Calculated properties

r2SCAN gives trigonal Hf2 Sc7 (P3̄1m) a d ln M/d ln V of 0.15 and an incompressibility K of 61.0 GPa.

r2SCAN predicts that cubic Au1 Co4 Ti1 (F4̄3m) has a d ln M/d ln V of 0.95.